Formula	Space group	Case	Method	Result	measured
Ba₉Pb₃N₂	P-3m1, #164	-	HSE06	calculated SOC-corrected band gap 0.00 eV	-
La₅Au₂O₂	Fmmm, #69	-	r2SCAN+rVV10	calculated SOC-corrected band gap 0.00 eV	-
Sr₃Ta₅O₁₅	P4/mbm, #127	-	HSE06	calculated SOC-corrected band gap 0.00 eV	-
Y6Pt2Te3S	C2/m	-	HSE06	calculated SOC-corrected band gap 0.00 eV	-
MgPtAu₄	C2/c, #15	-	r2SCAN	calculated SOC-corrected band gap 0.00 eV	-
LuNiOsSi₂	I-4m2, #119	-	r2SCAN	calculated SOC-corrected band gap 0.00 eV	-
Hf₂MnNi₉	P4/mmm, #123	-	r2SCAN	calculated SOC-corrected band gap 0.00 eV	-
HfTi₂Ni₂Pd₂As₄	Pm, #6	-	r2SCAN	calculated SOC-corrected band gap 0.00 eV	-
Sr₂In₂Bi₂P	C2/m, #12	-	r2SCAN+rVV10	calculated SOC-corrected band gap 0.00 eV	-
V₆WRu₅	Cmmm, #65	-	r2SCAN	calculated SOC-corrected band gap 0.00 eV	-
Ba₂Au₇Ga₁₂	P-3, #147	-	r2SCAN	calculated SOC-corrected band gap 0.00 eV	-
Fe₂Pt	C2/m, #12	-	r2SCAN	calculated SOC-corrected band gap 0.00 eV	-
Bi7Sb5	Cm	-	HSE06	calculated SOC-corrected band gap 0.00 eV	-
Y4CTe3	Cmmm	-	r2SCAN+rVV10	calculated SOC-corrected band gap 0.00 eV	-
Y2ScCSb	P4/mmm	-	r2SCAN	calculated SOC-corrected band gap 0.00 eV	-
Ni₃Te₂	R32, #155	-	HSE06	calculated SOC-corrected band gap 0.00 eV	-
Pd₂PtBi₂	R-3m, #166	-	r2SCAN	calculated SOC-corrected band gap 0.00 eV	-
BiPtTe	P2₁/m, #11	-	r2SCAN+rVV10	calculated SOC-corrected band gap 0.00 eV	BiPtTe (pyrite type): band gap = 0 eV (a metal, no gap)
Yb₃CoSn₆	Cmcm, #63	-	r2SCAN	calculated SOC-corrected band gap 0.00 eV	-
Cu₂CdSnTe₃.₆S₀.₄	I-42m, #121	substitutionally disordered alloy	HSE06	calculated SOC-corrected band gap 0.51 eV; calculated bandgap bowing coefficient b 0.66 eV; band gap bowing with SOC 0.60 eV	-
Th₃PbC₂	P6₃/mmc, #194	-	r2SCAN	calculated SOC-corrected band gap 0.00 eV	-
Ag₅Si₂Te₇	Cc, #9	-	HSE06	calculated SOC-corrected band gap 0.00 eV	-
Ag5InTe6	C2/m	-	HSE06	calculated SOC-corrected band gap 0.00 eV	-
Rb3U2NpS6	C2/m	-	r2SCAN+rVV10	calculated SOC-corrected band gap 0.00 eV	-